DFT results

Within r²SCAN, V2EuK3O8 in P2_1/m, monoclinic is found to have a second-order elastic constant C44 of 13.2 GPa, a second-order elastic constant C55 of 22.7 GPa, a second-order elastic constant C66 of 17.9 GPa, a second-order elastic constant C15 of 0.8 GPa, a second-order elastic constant C25 of 1.7 GPa and a second-order elastic constant C35 of -1.4 GPa.

Within r2SCAN+rVV10, SnTiO3 in P2_1/m, monoclinic is found to have a second-order elastic constant C11 of 80.5 GPa, a second-order elastic constant C12 of 44.0 GPa, a second-order elastic constant C13 of 9.3 GPa, a second-order elastic constant C22 of 148 GPa, a second-order elastic constant C23 of 26.0 GPa and a second-order elastic constant C33 of 99.0 GPa.

Within r2SCAN+U, VTi4O8 in P1, triclinic is found to have a second-order elastic constant C11 of 162 GPa, a second-order elastic constant C12 of 73.5 GPa, a second-order elastic constant C13 of 60.0 GPa, a second-order elastic constant C22 of 312 GPa, a second-order elastic constant C23 of 62.8 GPa and a second-order elastic constant C33 of 198 GPa.

IrEuRbH6 in F-43m, cubic was studied in r²SCAN, where its second-order elastic constant C11 equals 62.7 GPa, its second-order elastic constant C12 equals 23.3 GPa and its second-order elastic constant C44 equals 13.1 GPa.

Within r²SCAN, SrPdAuAl2 in P4/nmm is found to have a second-order elastic constant C11 of 136 GPa, a second-order elastic constant C12 of 45.8 GPa, a second-order elastic constant C13 of 70.6 GPa, a second-order elastic constant C33 of 107 GPa, a second-order elastic constant C44 of 32.3 GPa and a second-order elastic constant C66 of 21.2 GPa.

Ga3AuPd4Ba2 in P-4m2, tetragonal was studied in r²SCAN, where its second-order elastic constant C11 equals 104 GPa, its second-order elastic constant C12 equals 56.9 GPa, its second-order elastic constant C13 equals 73.4 GPa, its second-order elastic constant C33 equals 112 GPa, its second-order elastic constant C44 equals 20.3 GPa and its second-order elastic constant C66 equals 9.3 GPa.

Within r²SCAN, La4Pd3Si in Pmm2 is found to have a second-order elastic constant C44 of 23.0 GPa, a second-order elastic constant C55 of 12.9 GPa and a second-order elastic constant C66 of 26.1 GPa.

Within r²SCAN, LiPbP3O9 in P-1 is found to have a second-order elastic constant C24 of -5.2 GPa, a second-order elastic constant C25 of 0.7 GPa, a second-order elastic constant C26 of -1.2 GPa, a second-order elastic constant C34 of -6.7 GPa, a second-order elastic constant C35 of 11.1 GPa and a second-order elastic constant C36 of 3.6 GPa.